r2SCAN gives D022 NbAl3 in I4/mmm an absolute entropy at 298.15 K of 86.80 J/(mol K).

r2SCAN predicts that NiIr2 in P-3m1 has an absolute entropy at 298.15 K of 103.35 J/(mol K).